First-principles data

Within DFT-PBEsol, Al2 Ga1 In1 O6 (#187) is found to have a cell volume V of 108.8 Å³ and a number of atoms in the cell of 10.

Within HSE12, Hg2 Mg4 S1 Se4 Te1 (#8) is found to have a cell volume V of 663.4 Å³ and a number of formula units Z of 2.

Within r2SCAN+SOC, C15 ZrZn2 (#227) is found to have a volume of the unit cell (24 atoms) of 395.7 Å³.

Within DFT (r2SCAN), ScZr4N5 (I4/m) is found to have a conventional cell volume (Z = 2) of 238.2 Å³.

Within revPBE, Ga1 Ti2 (#194) is found to have a unit cell volume of 99.18 Å³, a number of atoms in the cell of 6 and a volume per atom of 16.53 Å³.

Within DFT (r2SCAN), Al1 Ga3 Zr4 (#25) is found to have a cell volume of 155.5 Å³, a number of formula units Z of 1 and a volume per atom of 19.44 Å³.

Al1 Cu2 Ni1 Se4 (#82) was studied in DFT (r2SCAN), where its unit cell volume equals 333.8 Å³ and its number of formula units Z equals 2.

B4 In1 Ir3 (#176) was studied in DFT (r2SCAN), where its cell volume equals 177.6 Å³ and its number of atoms in the cell equals 16.